Simulation summary

crystal  space group  case  theory  result
MgGa2SnN4  I-4, no. 82  -  r2SCAN  magnetization M 0.00 μB per atom
Ba2Au4InSi3  P-4m2, no. 115  -  r2SCAN  number of electrons in occupied 5p states per In atom 2.3; centroid of the occupied In 5p PDOS (EF = 0) -3.31 eV; number of electrons in occupied 3p states per Si atom 3.2; centroid of the occupied Si 3p PDOS (EF = 0) -3.03 eV
TaPt5Zn4  P4/mmm  -  r2SCAN  Drude plasma frequency 5.90 eV; RMS Fermi velocity 8.34 ×10⁵ m/s; figure of merit ρ0λ 12.4 ×10⁻¹⁶ Ω m²; minimum plasma frequency 5.82 eV; largest intraband plasma frequency 6.07 eV; electrical resistivity times electron mean free path (ρ·λ) for transport along the best axis 12.1 ×10⁻¹⁶ Ω m²
PbMoCl6  C2/c, no. 15  -  r²SCAN+U+rVV10  electron effective mass along a direction 17° from [10−1] 8.9 m0; electron effective mass along a direction 15° from [101] 14 m0; electron effective mass along the b axis 41 m0
body-centered tetragonal In (101) on orthorhombic PtGe2 (110)  -  -  r²SCAN+rVV10  ideal work of separation 1.23 J m-2; closest atomic contact across the interface 2.72 angstrom; V_CPD -0.504 eV
K4P2Se6·4H2O  Cmce, no. 64  -  r²SCAN with spin–orbit coupling  energy separation of the spin-split valence bands 0.00 meV; valence-band spin-splitting strength αv 0.00 eV Å; conduction-electron spin splitting 0.00 meV; spin-splitting coefficient αCB 0.00 eV Å
La9Co2In3  P-3m1, no. 164  -  r2SCAN  real part of the relative permittivity at 633 nm -0.94; imaginary part of the dielectric function at 633 nm 20
CeCo3B2  P6/mmm, no. 191  -  r²SCAN+D3  spin magnetic moment of Ce 0.52 Bohr magnetons; spin magnetic moment of Co 0.70 Bohr magnetons
In2AlAs2Sb  Cm  (010) surface, 10.8 Å film  TASK  calculated energy gap 1.63 eV
Cs2MgH4  I4/mmm, no. 139  conduction-band electrons  HSE06 with spin–orbit coupling  maximum power factor per unit relaxation time (PF/τ) for Seebeck magnitudes ≥ 100 μV/K at 300 K 11 ×10¹⁰ W/(m K² s); maximum power factor per unit relaxation time (PF/τ) for Seebeck magnitudes ≥ 100 μV/K at 600 K 47 ×10¹⁰ W/(m K² s)
CsIn2WF8  P-1, no. 2  -  r²SCAN+U  distance to the convex hull 213 meV/atom; ρ_calc 5.15 g/cm^3
MgRu2Ge  Fm-3m, no. 225  -  r2SCAN  formation energy per atom -0.16 eV atom⁻¹